Task: estimate the PBEsol result for TiVC2 in P4/mmm.
Answer: 298.15 K entropy 53.28 J/(mol K)

Q: What does PBEsol give for CdZnTe2 in P3m1?
A: The 298.15 K entropy is 178.96 J/(mol K).

Q: What does PBEsol give for ordered Cd0.5Mg0.5Se in P3m1?
A: The 298.15 K entropy is 76.86 J/(mol K).

Task: estimate the PBEsol result for AgAl in P-3m1.
Answer: 298.15 K entropy 71.04 J/(mol K)

Experimentally, SiC (phase not stated) has a standard entropy of 16.61 J/(mol K) (298.15 K).
Q: What does PET-OMAD-S (machine-learned potential) give for 2H-SiC?
A: The 298.15 K entropy is 17.198 J/(mol K).

Task: estimate the PET-OMAD-S (machine-learned potential) result for NiAs-type PtBi.
Answer: 298.15 K entropy 97.46 J/(mol K)

In the lab, MgH2 (P42/mnm) shows a standard entropy of 31 J/(mol K) (298 K).
Task: estimate the PET-OMAD-S (machine-learned potential) result for alpha-MgH2 in P42/mnm.
Answer: 298.15 K entropy 32.58 J/(mol K)

Q: What does PET-OMAD-S (machine-learned potential) give for ScAg2 in I4/mmm?
A: The 298.15 K entropy is 113.22 J/(mol K).